## Zn4S3Se in P-4m2, at 16 GPa
HSE06 results
theoretical minimum vertical band gap: 3.591 eV

## NbV2Mo in F-43m
BLYP results
cell volume per atom: 16 Å3/atom

## C4H5DyN2O7S in P21/c, monoclinic
r2SCAN+rVV10 shifted to the HSE06 gap results
index of refraction for b-polarized light (589 nm): 1.61
principal refractive index at 589 nm (axis inclined 32° to c): 1.79
principal refractive index at 589 nm (49° from a): 1.82

## Mg2Pt2Ga in C2/c, monoclinic
r2SCAN results
cell volume per atom: 18 Å3/atom

## TiSnO4 in Cm, monoclinic, Sb substitutional on Sn, site 2a at 0.68 0 0.65
r2SCAN with HSE06 band edges results
zero-phonon transition energy for hole capture by the q = 0 defect: 3.17 eV
Franck–Condon shift for hole capture at charge 0: 0.64 eV
average phonon energy ⟨ħω⟩ for hole trapping at a defect of charge 0: 80 meV
Huang–Rhys factor (lower bound) for hole capture in the 0 charge state: 8.0
classical hole capture barrier from the configuration coordinate diagram (initial charge 0): 2.48 eV
emission peak energy for radiative hole capture in charge state 0: 2.53 eV

## Cs5ClF4 in C2/m, monoclinic
r2SCAN+rVV10 results
first-neighbor distance r(Cs–F): 2.92 angstrom
first-neighbor distance r(Cs–Cl): 3.28 angstrom

## LiNbO3-type MgTiO3 in R3c, rhombohedral
HSE06 results
unit-cell edge length a: 5.060 angstrom
cell parameter along the c axis: 13.70 angstrom
calculated density: 3.942 g/cm^3
mean NN distance: 1.882 angstrom
shortest O–neighbor distance in the first coordination shell: 1.841 angstrom
first-shell O bond distance (max.): 2.139 angstrom
observed: a = 5.077, c = 13.716 Å (LiNbO3-type, quenched from 21 GPa and 1600 °C, measured at ambient pressure, powder X-ray diffraction); MgTiO3 (rhombohedral, R-3): density = 3.84 g/cm³

## Ba2Pd6ZnGe in C2/m
r2SCAN results
Im ε_inter at ħω = 3 eV: 11
Im ε_inter at ħω = 5 eV: 4.4

## Zn2Ru2O5 in Pca21, orthorhombic
r2SCAN results
magnetic moment per atom: 0.0 μB per atom

## Pd4Pt5Ga4 in I4/m, tetragonal
r2SCAN results
ωp: 3.57 eV
Fermi velocity vF (rms): 4.32 ×10⁵ m/s
ρ0λ product: 19.2 ×10⁻¹⁶ Ω m²
ωp,min: 3.39 eV
ωp,max: 3.66 eV
electrical resistivity times electron mean free path (ρ·λ) for transport along the best axis: 18.2 ×10⁻¹⁶ Ω m²

## ordered Hf0.5Ti1.5NbSb in Pmm2, orthorhombic
PBEsol results
magnetic moment per atom: 0.0 μB per atom

## LaPt2ZnSi2 in P-3m1, trigonal
HISS results
theoretical band-gap energy: 0.0 eV

## Ba2SeS2 in Cmc21, orthorhombic
SevenNet-l3i5 (machine-learned potential) results
cell volume per atom: 31 Å3/atom

## Sm4Co3Ga16 in P4/mmm, tetragonal
r2SCAN results
real permittivity ε′ at 633 nm: 5.3
ε″(633 nm): 31

## YbTcSi2O7 in C2, monoclinic
r2SCAN results
average volume of ytterbium atoms by Bader partitioning: 13.5 Å^3
average volume of technetium atoms by Bader partitioning: 12.0 Å^3
average volume of silicon atoms by Bader partitioning: 2.8 Å^3
average volume of oxygen atoms by Bader partitioning: 14.2 Å^3

## α-TiNBr, n-type conduction
r2SCAN + spin-orbit coupling results
remark: The undoped crystal's own electrons and holes change the coefficient by 10 μV/K or more up to 10¹⁸ per cm³ at 900 K, and the second set's often at heavier doping and lower temperature too. Those values hang on the gap, and on giving electrons and holes the same relaxation time. r2SCAN usually makes a gap too narrow. HSE06 gives these bands a gap of 1.61 eV
thermoelectric power at 600 K and a carrier density of 1e+18 cm⁻³: -538 uV/K
thermoelectric power at 600 K and a carrier density of 1e+19 cm⁻³: -340 uV/K
thermoelectric power at 600 K and a carrier density of 1e+20 cm⁻³: -146 uV/K
thermoelectric power at 600 K and a carrier density of 1e+21 cm⁻³: -23 uV/K